First-principles data

Compound  Space group  Functional  Remark  Result
Pd-Ni-Bi compound Pd6NiBi  P4/mmm  OFR2  -  unit cell volume 122.5 Å³; number of atoms in the cell 8; volume per atom 15.32 Å³
Cs2TiBr4Cl2  I4/mmm  r2SCAN+D3(BJ)-ATM  -  unit cell volume 589.3 Å³; number of atoms in the cell 18; volume per atom 32.74 Å³
marcasite LiO2  Pnnm  r2SCANh  -  unit cell volume 54.18 Å³; number of formula units Z 2
Nb-Pd-In compound NbPd12In3  P4/mmm  r²SCAN  -  unit cell volume (16 atoms) 252.8 Å³
calcium bismuth telluride Ca3Bi2Te6  R-3m  r²SCAN  -  unit cell volume (hexagonal axes, Z = 3) 1137 Å³
barium scandium oxide BaSc2O2  I4/mmm  BLYP  -  unit cell volume (Z = 2) 250.2 Å³; volume per atom 25.02 Å³
SiHBr3  P63  r2SCAN+D3(BJ)  -  unit cell volume 297.9 Å³; number of formula units Z 2
LiLaTl  P-62m  r²SCAN  -  unit cell volume 248.9 Å³; number of formula units Z 3
V-Au compound V5Au  Cmmm  PET-MAD-S 1.6 (machine-learned potential)  -  unit cell volume 166.6 Å³; number of atoms in the cell 12
SnSeTe  P3m1  PBE+D3(BJ)  -  unit cell volume 330.0 Å³; number of atoms in the cell 12
zirconium sulfide ZrS2  Pca2_1  GFN1-xTB (tight binding)  -  unit cell volume 244.4 Å³; number of atoms in the cell 12
Ti-Pt-Ag compound TiPtAg  P4/nmm  HSE  -  unit cell volume (6 atoms) 97.56 Å³; volume per atom 16.26 Å³
TaNbAsP  Cm  GGA-PBEsol  -  unit cell volume 260.7 Å³; number of formula units Z 4; volume per atom 16.29 Å³
iron ruthenium phosphide FeRuP8  C2  r²SCAN  -  unit cell volume 296.8 Å³; number of atoms in the cell 20
cubic GaN  -  GFN1-xTB (tight binding)  -  unit cell volume (Z = 4) 103.3 Å³
lead oxide PbO  P4/nmm  rVV10  -  unit cell volume (4 atoms) 83.14 Å³
calcium yttrium gold silicide CaYAu2Si2  P-6m2  r²SCAN  -  unit cell volume 126.4 Å³; number of formula units Z 1
MoGeSi  I4mm  GGA-PBEsol  -  unit cell volume (Z = 2) 84.36 Å³
Ta-Co-Ni-Al compound Ta8Co3NiAl12  R-3m  EAM (force field)  doubtful: it relaxed to a cell whose proportions differ from the given one's by over 8%  unit cell volume (hexagonal axes) 1150 Å³; number of formula units Z 3; volume per atom 15.98 Å³
HgZn4Te5  R3m  Stillinger-Weber (force field)  -  unit cell volume (hexagonal axes) 881.3 Å³; number of atoms in the cell 30; volume per atom 29.38 Å³
NbSi2  Cmcm  GGA-PBEsol  -  unit cell volume (12 atoms) 177.1 Å³
LaCr2SiGeC  P4mm  PET-OMat-S (machine-learned potential)  -  unit cell volume (Z = 1) 90.25 Å³
Sr-Rh-Pt compound Sr4RhPt  C2/c  r²SCAN  -  unit cell volume 777.1 Å³; number of formula units Z 4
thallium hafnium sulfide Tl4HfS4  I-4  GGA-PBE  -  unit cell volume 635.8 Å³; number of atoms in the cell 18
lanthanum yttrium hydride LaYH4  P4/mmm  r²SCAN  -  unit cell volume (Z = 1) 80.22 Å³; volume per atom 13.37 Å³
ordered Sn0.25Ge0.75  P3m1  GFN1-xTB (tight binding)  -  unit cell volume 104.6 Å³; number of atoms in the cell 4
In2Sb2SeS  Pm  rev-vdW-DF2  -  unit cell volume 190.6 Å³; number of formula units Z 1; volume per atom 31.76 Å³
MoWGe2Si2  C2/m  r²SCAN  -  unit cell volume 170.4 Å³; number of formula units Z 2
Zr3B2N2  P6_3/mmc  r²SCAN  -  unit cell volume (14 atoms) 158.5 Å³
Hf5C2N3  I4/mmm  GGA-PBEsol  -  unit cell volume (20 atoms) 233.8 Å³
HfZr3C2N2  Cmmm  r2SCAN+SOC  -  unit cell volume 198.6 Å³; number of formula units Z 2
As2O3  Pc  r2SCAN+D4  -  unit cell volume 288.0 Å³; number of atoms in the cell 20